DFT results

HfZr6Ti (space group Amm2) was studied in r2SCAN, where its volume of the unit cell equals 361.6 Å³, its number of formula units Z equals 2 and its volume per atom equals 22.60 Å³. Within PET-MAD-S 1.6+D3(BJ) (machine-learned potential), YInSe3 (space group Cm) is found to have a volume of the unit cell (Z = 2) of 289.4 Å³.